DFT results

r2SCAN meta-GGA run on AuIn2Sn2Sb [P2/c], 2 + 2 superlattice finished: mean bond length at the In site for 3-fold coordination = 2.944 Å, mean bond length at the Sn site for 3-fold coordination = 2.960 Å